First-principles data

YInTeSe (space group R3m), (11-20) surface, ending in YInTeSe over YInTeSe, from the bulk band edges / HSE06 / surface ionization energy 3.84 eV
Ti4MoWNi2 (space group P4/mmm, No. 123) / r2SCAN+rVV10 / mean atomic volume 14.5 Å³ per atom
Zn2Ge2AsP3 (space group C2, No. 5), Er on the Zn site / r2SCAN with HSE06 band edges (remark: 4f levels left out) / (1+/0) defect level above the top of the valence band 1.56 eV / (1+/0) defect level below the bottom of the conduction band 0.24 eV / (0/1−) defect level above the top of the valence band 1.79 eV / (0/1−) defect level below the bottom of the conduction band 0.00 eV
Sr2Mg4SnGe3 (space group P-4m2, No. 115) / BEEF-vdW / density of states within about 0.4 eV of the Fermi energy 0.222 states/eV per atom
WRh2Ir (space group Ama2, No. 40) / r²SCAN / elastic tensor component C11 614 GPa / elastic tensor component C12 222 GPa / elastic tensor component C13 215 GPa / elastic tensor component C22 566 GPa / elastic tensor component C23 204 GPa / elastic tensor component C33 569 GPa
Hf2C (space group P-3m1, No. 164) / r²SCAN / elastic tensor component C11 342 GPa / elastic tensor component C12 66.9 GPa / elastic tensor component C13 54.5 GPa / elastic tensor component C33 293 GPa / elastic tensor component C44 27.4 GPa / elastic tensor component C14 -32.2 GPa
Ni5Zn2Ge (space group I4/mmm, No. 139) / r²SCAN / 3d-projected electron count per Ni site in the occupied bands 9.0 / occupied Ni 3d band center relative to the Fermi level -1.90 eV / 3d-projected electron count per Zn site in the occupied bands 10 / occupied Zn 3d band center relative to the Fermi level -7.57 eV / 4s-projected electron count per Ge site in the occupied bands 1.5 / occupied Ge 4s band center relative to the Fermi level -9.99 eV
Cd2Te3I2Br2 (space group P-3m1, No. 164) / r2SCAN+D4 with the gap of HSE06, with independent particles / 193 nm k value of the film 1.32 / n (film, λ = 193 nm) 2.04